Calculated properties

Compound, Space group, Method, Main peak position of the TDDFT energy-loss function [eV]
Cl4Si, "I4_1/amd, no. 141", time-dependent LDA, 20.6
CaBe2Ge2-type GdIr2Si2, -, time-dependent LDA, 20.5
Mg2Ir5BeB2, P4/mbm, time-dependent r2SCAN, 25.9
EuGdAlO4, I4mm, time-dependent LDA, 33.4
BaCl4, "I4_1/amd, no. 141", time-dependent LDA, 24.3
AlBOs, "Cmcm, no. 63", time-dependent LDA, 24.4
Cl6ILi, "R-3, no. 148", time-dependent LDA, 20.7